{"formula": "7M weberite Ca2O7Ta2", "xc": "r2SCAN+D4", "cell volume V (Z = 28) [Å³]": 3945}
{"formula": "O'3-NaNiO2", "xc": "revTPSS", "cell volume V (8 atoms) [Å³]": 79.36, "volume per atom [Å³]": 9.920}